First-principles data

r2SCAN+rVV10 run on MgBr2 (P-3m1) finished: D_calc = 3.85 g/cm^3, cohesive energy (E_coh) = 3.30 eV/atom [experiment: density = 3.72 g/cm³ (given as specific gravity), cohesive energy = 3.12 eV per atom (heats of formation)]
HSE06+D3 run on SbICl6 (P-421m) finished: D_calc = 2.759 g/cm^3, mean NN distance = 2.360 angstrom, unit-cell edge length a = 9.734 angstrom, c = 5.861 angstrom, average Sb-site bond length (4 nearest neighbors) = 2.252 angstrom
r2SCAN+rVV10 run on AgInZrTe4 (Pm) finished: D_calc = 6.08 g/cm^3, energy relative to competing phases = 52 meV/atom, cohesive energy (E_coh) = 3.70 eV/atom, N(E_F) = 0.03 per eV per atom
r2SCAN meta-GGA run on Nb3Se (P42/nbc), no spin finished: D_calc = 8.56 g/cm^3, cohesive energy (E_coh) = 5.80 eV/atom, N(E_F) = 0.526 per eV per atom
r2SCAN meta-GGA run on ZrNb5 (P4/mmm) finished: D_calc = 8.15 g/cm^3, cohesive energy (E_coh) = 6.26 eV/atom, N(E_F) = 1.51 per eV per atom
HSE06 hybrid DFT run on Ba2VInAl2S8 (P-42m) finished: D_calc = 3.277 g/cm^3, mean NN distance = 2.425 angstrom, unit-cell edge length a = 7.843 angstrom, c = 6.186 angstrom, average Ba-site bond length (8 nearest neighbors) = 3.292 angstrom
r2SCAN+rVV10 run on Cs3Hg2MnCl9 (P-3m1) finished: D_calc = 4.61 g/cm^3, energy relative to competing phases = 5 meV/atom, cohesive energy (E_coh) = 2.95 eV/atom
r2SCAN+rVV10 run on a-Si20.1K12P4.8Na3.2O59.8 (remark: a learned potential made the glass) finished: material density = 2.34 g/cm^3
r2SCAN meta-GGA run on NaCl-type LaSb finished: D_calc = 6.12 g/cm^3, energy relative to competing phases = -291 meV/atom, cohesive energy (E_coh) = 4.77 eV/atom, N(E_F) = 0.06 per eV per atom [experiment: cohesive energy = 913 kJ/mol (heats of formation)]
r2SCAN meta-GGA run on CoNiNb amorphous alloy (atomic ratio Co:Ni:Nb = 63:23:14) (remark: a learned potential made the glass) finished: material density = 8.93 g/cm^3
r2SCAN+rVV10 run on a-Si26.2Ba10.7O63.1 (remark: a learned potential made the glass) finished: material density = 3.46 g/cm^3
r2SCAN+U run on Ba2La2CoW2O12 (R-3m) finished: D_calc = 7.63 g/cm^3
r2SCAN+rVV10 run on a-SnSbTeS (atomic ratio Sn:Sb:Te:S = 14:46:21:19) (remark: a learned potential made the glass) finished: material density = 5.628 g/cm^3, modulus of elasticity = 25.972 GPa, mean coordination = 2.883, average bond length d_avg = 2.816 angstrom, ΔE_form = -0.073 eV/atom
r2SCAN+rVV10 run on a-Si–O–Pb (25 at.% Si, 62.5 at.% O and 12.5 at.% Pb) (remark: a learned potential made the glass) finished: material density = 4.50 g/cm^3
r2SCAN+rVV10 run on AgHg2InTe4 (Pmn21) finished: D_calc = 6.90 g/cm^3, energy relative to competing phases = 8 meV/atom, cohesive energy (E_coh) = 2.40 eV/atom
r2SCAN+rVV10 run on ScZr4Te4 (I4/m) finished: D_calc = 6.73 g/cm^3, cohesive energy (E_coh) = 5.19 eV/atom, N(E_F) = 0.678 per eV per atom